Simulation summary

r²SCAN+D3(BJ) run on BaMgZnGa2 (F222, orthorhombic) finished: volume of the unit cell = 464.2 Å³, number of atoms in the cell = 20
r2SCAN meta-GGA run on HfPdNiAl (P-6m2) finished: volume of the unit cell = 124.0 Å³, number of atoms in the cell = 8, volume per atom = 15.50 Å³
GGA-PBE run on TiTaOs2 (P4/mmm, tetragonal) finished: volume of the unit cell (Z = 1) = 62.12 Å³
r2SCAN meta-GGA run on NaLi3SiO4 (P42/m, tetragonal) finished: volume of the unit cell (Z = 4) = 368.3 Å³
rev-vdW-DF2 run on WSnTe4 (P3m1) finished: volume of the unit cell (6 atoms) = 179.2 Å³
EAM (force field) run on Fe2Co3Pd3 (Fmmm, orthorhombic) finished: volume of the unit cell (32 atoms) = 411.2 Å³
GGA-PBE run on L10 NiZn (P4/mmm, tetragonal) finished: volume of the unit cell = 24.20 Å³, number of formula units Z = 1
GGA-PBE run on PbMgSeTe (R3m, rhombohedral) finished: volume of the unit cell (hexagonal axes, 12 atoms) = 337.9 Å³
GGA-PBEsol run on SnSi2 (P3m1, trigonal) finished: volume of the unit cell (Z = 4) = 293.3 Å³, volume per atom = 24.44 Å³
GGA-PBE run on CoCdO3 (Pnma) finished: volume of the unit cell = 207.3 Å³, number of formula units Z = 4
PBEsol+D3 run on Mg3H4O5 (P-3m1, trigonal) finished: volume of the unit cell (12 atoms) = 95.03 Å³
BEEF-vdW run on Hf2Si (I4/mcm) finished: volume of the unit cell = 223.9 Å³, number of atoms in the cell = 12